{"formula": "orthorhombic MgHfZrN3", "sg": "Imm2", "xc": "r2SCAN", "conventional cell volume [Å³]": 136.9, "number of atoms in the cell": 12}